First-principles data

TiGeSi2N4O2 [P1] by GGA-PBE -> volume of the conventional unit cell 135.4 Å³, number of formula units Z 1
NiAl₂ [P3̄m1] by GGA-PBEsol -> cell volume (Z = 1) 40.50 Å³
MgTi₂O₅ [Cmc2₁] by r²SCAN -> volume of the conventional unit cell (Z = 4) 362.9 Å³, volume per atom 11.34 Å³
Ti2Tc [I4/mmm] by GGA-PBEsol -> volume of the conventional unit cell 91.44 Å³, number of formula units Z 2
Li₂SnV₂O₆ [Pnma] by r2SCAN+U -> unit cell volume (44 atoms) 446.2 Å³, volume per atom 10.14 Å³
Hf₄ZrC₅ [I4/mmm] by GGA-PBEsol -> cell volume 246.5 Å³, number of formula units Z 2, volume per atom 12.32 Å³
CsRbWMo₂Tc₃Sb₃Se₃ [P2₁/m] by HSEsol -> unit cell volume (Z = 2) 729.7 Å³, volume per atom 26.06 Å³
LiMgF₃ [P2₁/c] by GGA-PBEsol -> volume of the unit cell (Z = 8) 404.8 Å³, volume per atom 10.12 Å³
CePd₆Sb [P6₃/mmc] by r²SCAN -> volume of the conventional unit cell (Z = 2) 271.5 Å³
Mg2SiGeO6 [R3] by DFT-LDA -> unit cell volume (hexagonal axes) 271.5 Å³, number of atoms in the cell 30
Ta3VO10 [P1] by r²SCAN -> cell volume (14 atoms) 162.1 Å³, volume per atom 11.58 Å³
K₂LaO(AsO₄) [Ima2] by r²SCAN -> cell volume (36 atoms) 596.5 Å³, volume per atom 16.57 Å³
SnGe [R-3m] by GGA-PBEsol -> cell volume (hexagonal axes) 345.5 Å³, number of formula units Z 6
MnSeO₃ [Pnma] by r2SCAN+U+rVV10 -> unit cell volume (20 atoms) 244.4 Å³
K3SbO4 [P-43n] by PET-OMat-S (machine-learned potential) -> unit-cell volume 343.9 Å³, number of atoms in the cell 16, volume per atom 21.49 Å³
Ba₄Bi₂O [I4mm] by optB88-vdW -> conventional cell volume 546.6 Å³, number of formula units Z 2
Cr₄Sn₂CN [P3̄m1] by PET-OMat-S (machine-learned potential) -> volume of the conventional unit cell 103.7 Å³, number of formula units Z 1
CsAgCl₂ [R3̄m] by GGA-PBEsol -> conventional cell volume (hexagonal axes, 12 atoms) 565.6 Å³, volume per atom 47.13 Å³
Ta₂Cr₂MoFe [C2/m] by r²SCAN (remark: doubtful) -> unit cell volume (12 atoms) 173.8 Å³, volume per atom 14.49 Å³
Cu₂AuGe [Pmma] by r²SCAN -> unit cell volume 1266 Å³, number of formula units Z 20
RhTeI [P3m1] by r2SCAN+rVV10 -> unit cell volume 164.9 Å³, number of formula units Z 2
Hg₂ZnTe₃ [P3m1] by r²SCAN -> unit-cell volume 198.0 Å³, number of formula units Z 1, volume per atom 33.00 Å³
Na₃Ce₂USe₆ [C2/m] by r2SCAN+rVV10 -> unit-cell volume 651.8 Å³, number of formula units Z 2
Ca2PtP2 [C2/m] by r²SCAN -> cell volume (20 atoms) 422.0 Å³, volume per atom 21.10 Å³
Pb₅Sn₃ [P4/mmm] by HSE -> volume of the unit cell (8 atoms) 236.8 Å³
In2Ga2AsSb3 [P4mm] by PET-OMAD-S (machine-learned potential) -> unit cell volume 195.3 Å³, number of formula units Z 1, volume per atom 24.42 Å³
Sc₂InP [C2/m] by HSE -> volume of the unit cell 175.2 Å³, number of formula units Z 2
AgCuIn₂ [I4/mmm] by r2SCAN-L -> unit cell volume (8 atoms) 154.6 Å³
Ni₃GeS₄ [Pmm2] by N12 -> volume of the conventional unit cell (Z = 1) 131.0 Å³
KSn2Sb2 [C2/m] by r2SCAN+rVV10 -> volume of the conventional unit cell (10 atoms) 333.7 Å³
CaYRh₂ [Cmmm] by BEEF-vdW -> unit cell volume (8 atoms) 164.6 Å³
TiSnTe₄ [Imma] by DFT-LDA -> volume of the unit cell (Z = 4) 700.2 Å³